First-principles data

Formula, Space group, System, Theory, Remark, Result
Si, -, As_Si-B_Si complex, HSE, shallow levels aren't counted, only stable charge 0 e
tetragonal Cs2VCl6, I4/mmm, -, r²SCAN+U+rVV10, -, energy above hull 0.0 meV/atom; density 3.40 g/cm³
tetragonal zircon BiVO4, -, "(001) biaxial strain, ε = +0.8%", HSE, -, calculated band gap 3.83 eV
monoclinic PtI2, P21/c, -, r²SCAN+rVV10, -, layer electron affinity 4.05 eV; layer thickness between outermost nuclei 6.00 Å; layer spacing in the crystal 6.49 Å; shortest contact between layers 3.51 Å
TiAgIn, C2/m, "(100) surface, 7.1 Å film", r²SCAN, -, surface energy 1.21 J/m²
monoclinic Sr3Au4In2, C2/m, -, r²SCAN, -, colour CIELAB (L*) 80; colour CIELAB (a*) -3; colour CIELAB (b*) 5; colour CIELAB (C*) 6
monoclinic LaSbO4, P21/c, point defect H_i, DD-RSH-CAM, -, transition level above valence band (+1/-1) 5.12 eV; transition level below conduction band (+1/-1) 1.44 eV
triclinic Bi6FeNb3O18, P1, -, HSE, -, calculated least direct gap 3.69 eV; calculated band gap with spin-orbit coupling 3.53 eV
trigonal PtAuInBi, P3m1, -, "r²SCAN, intrinsic part, bands filled at 300 K", -, spin Hall conductivity in r2SCAN with the spin along its own flow 287 ħ/e S/cm; spin Hall conductivity in r2SCAN 416 ħ/e S/cm
orthorhombic La4AsP2, Cmcm, -, r²SCAN+rVV10, -, volume 29.4 Å³ per atom
cubic Ba2IrAuZn6, Fm-3m, -, r²SCAN, -, volume 23.6 Å³ per atom
ZnTe, -, "interstitial F (F_i) diffusion, 1- charge state", RPA+ on r²SCAN's orbitals, this method missed its lab check, migration barrier (in all three dimensions) 0.96 eV
orthorhombic CaLaPd2Al4, Amm2, -, r²SCAN, -, unscreened plasma energy of free electrons 3.71 eV; least unscreened plasma energy over polarisations 3.42 eV; lowest plasmon 13.13 eV; plasmonic quality −ε1/ε2 at 633 nm 0.02; sunlight absorbed by an opaque piece 42 %; daylight through a 10 nm film 26 %
orthorhombic Pd8In2Sn, Immm, -, r²SCAN, -, unscreened plasma energy of free electrons 5.53 eV; least unscreened plasma energy over polarisations 5.17 eV; plasmonic quality −ε1/ε2 at 633 nm 0.37; sunlight absorbed by an opaque piece 35 %; daylight through a 10 nm film 26 %; width of hyperbolic range 0.00 eV
monoclinic CsAsO3, P21/c, -, r²SCAN, -, electron mass (along b) 0.53 m_e; electron mass (at 27° from [101]) 0.59 m_e; electron mass (at 12° from [10−1]) 0.68 m_e
Ga7PAs2Sb4, R3m, -, PET-OMAD-S (machine-learned potential), -, volume 25.6 Å³ per atom
Y3ScPt4Ag4, Cm, -, r²SCAN, -, volume 19.8 Å³ per atom
monoclinic BeP2, C2/c, positive charge carriers (holes), HSE06 with spin–orbit coupling, -, highest power factor over relaxation time (300 K) 10 ×10¹⁰ W/(m K² s); highest power factor over relaxation time (600 K) 34 ×10¹⁰ W/(m K² s); highest power factor over relaxation time (900 K) 60 ×10¹⁰ W/(m K² s)
monoclinic KGaSe2, C2/c, "(001) biaxial strain, ε = +1.6%", r²SCAN, -, calculated smallest direct gap 2.997 eV
monoclinic BeAt2O6, P21, -, r²SCAN, -, "electrons per atom (filled shells, At 6p) 2.0; band centre from the valence band top (filled shells, At 6p) -4.94 eV; electrons per atom (filled shells, O 2p) 4.9; band centre from the valence band top (filled shells, O 2p) -2.20 eV"
tetragonal Ti4NbRh5, P4/mmm, -, r²SCAN, -, field gradient Vzz (Nb) -2.13 ×10²¹ V/m²; field gradient's asymmetry (Nb) 0.00; quadrupole coupling size (Nb) 16.5 MHz; highest NQR line (Nb) 2.75 MHz
NaMgRhH6, F-43m, -, r²SCAN, -, gap slope with pressure -33.0 meV/GPa; calculated gap slope with log volume 1.79 eV; calculated least direct gap slope with log volume -0.44 eV; hydrostatic bulk modulus 54.3 GPa
orthorhombic Rb2NpF6, Cmcm, -, r²SCAN shifted to the HSE06 gap, -, refractive index at 589 nm (along a) 1.54; refractive index at 589 nm (along b) 1.53; refractive index at 589 nm (along c) 1.51
SrYb2SbBr3, P4/mmm, -, r²SCAN+rVV10, -, field gradient Vzz (Sr) -8.04 ×10²¹ V/m²; field gradient's asymmetry (Sr) 0.00; quadrupole coupling size (Sr) 59.3 MHz; highest NQR line (Sr) 9.88 MHz; field gradient Vzz (Sb) -3.89 ×10²¹ V/m²; field gradient's asymmetry (Sb) 0.00